Calculated properties

## Rb₅AuO₂Se (space group #123)
GGA-PBEsol results
volume of the conventional unit cell (Z = 1): 285.5 Å³

## CaGaGeH (space group #156)
GGA-PBE results
volume of the conventional unit cell (4 atoms): 72.30 Å³
volume per atom: 18.08 Å³